ScZrCo10 [Pmmm] / DFT-r2SCAN / electric field gradient V_zz at Sc 4.55 ×10²¹ V/m² / Sc-site field-gradient asymmetry parameter 0.13 / magnitude of e²qQ/h at the Sc site 24.2 MHz / highest nuclear quadrupole resonance frequency of scandium 5.18 MHz / electric field gradient V_zz at Zr 10.6 ×10²¹ V/m² / Zr-site field-gradient asymmetry parameter 0.03
Pb2HgZnTe4 [Pmm2] / DFT-PBEsol / enthalpy of formation -0.13 eV per atom
RbPbScCl6 [P-31c] / r²SCAN+rVV10 / minimum Sc–Cl interatomic distance 2.50 angstrom / minimum Pb–Cl interatomic distance 2.88 angstrom / minimum Rb–Cl interatomic distance 3.22 angstrom
Pr2Ni2Sn [Immm] / DFT-r2SCAN / bulk modulus 82 GPa
La6RuIr2Br3 [C2/m] / r²SCAN+rVV10 / interband ε_2 at 3 eV 11 / interband ε_2 at 5 eV 7.6
Ni2PtCu2Ga2 [C2/m] / DFT-r2SCAN / n(Ga 4s) per atom summed over filled states 1.2 / Ga 4s-band center vs. E_F (occupied states) -7.43 eV / n(Ga 4p) per atom summed over filled states 2.5 / Ga 4p-band center vs. E_F (occupied states) -4.29 eV
Ni2RhIrAl4 [R-3m] / DFT-r2SCAN (remark: elastically unstable) / D_calc 8.51 g/cc
Ho2SbO2 [I4/mmm] / DFT-r2SCAN / interband ε_2 at 3 eV 0.83 / interband ε_2 at 5 eV 10
Rb2Te(111) on top of Bi2Te3(0001) / r²SCAN+rVV10 / work of interfacial separation 0.20 J m-2 / shortest interfacial contact distance 3.57 angstrom
Fr2MnCdBrCl5 [Cm] / SCAN+rVV10 / calculated energy gap 3.28 eV
TiSnO3 [P21/m], holes / HSE06 + spin-orbit coupling / Seebeck coefficient (1e+18 cm⁻³ doping, 300 K) 577 μV K⁻¹ / Seebeck coefficient (1e+19 cm⁻³ doping, 300 K) 379 μV K⁻¹ / Seebeck coefficient (1e+20 cm⁻³ doping, 300 K) 188 μV K⁻¹ / Seebeck coefficient (1e+21 cm⁻³ doping, 300 K) 51 μV K⁻¹
FeGa2Se4 [I-4] / DFT-r2SCAN / electric field gradient V_zz at Fe -14.4 ×10²¹ V/m² / Fe-site field-gradient asymmetry parameter 0.51 / electric field gradient V_zz at Se -20.7 ×10²¹ V/m² / Se-site field-gradient asymmetry parameter 0.63